Simulation summary

r²SCAN+rVV10 predicts that P-3m1 SrMg2Sb2(0001) on Fd-3m Ge(111) has a work of interfacial separation of 1.11 J m-2, a minimum interfacial distance of 2.68 Å and a dipole potential step across the interface of -1.23 eV. r²SCAN predicts that NaCe2(PO4)3 in Cc has a convex hull distance ΔE_hull of 0.0 meV/atom, a cohesive energy of 5.86 eV atom⁻¹ and a D_calc of 4.28 g/cc. r²SCAN gives GePtZn2 in P6_3/mmc an atomic volume of 15.9 A^3/atom. GGA-PBEsol gives Ni3C in R-3c (-1.2% biaxial strain in the (0001) plane) a lowest ω_opt(Γ) (< 0 if imaginary) of 138.8 cm⁻¹.